With r²SCAN, we obtain for CaMoN2 (P6_3/mmc) a magnetic moment per formula unit of 0.00 μB.

With SCAN, we obtain for B2 CoSi a magnetic moment per formula unit of 0.92 μB.

With BLYP, we obtain for MnCoPd2Ni2 (P2/m) (remark: another spin order may be lower) a net moment of 6.90 μB/formula unit.

Calculations on Fe3Co8Pd (P2/m) with GGA-PBEsol (remark: another spin order may be lower) yield a total magnetization of 20.69 μB per formula unit.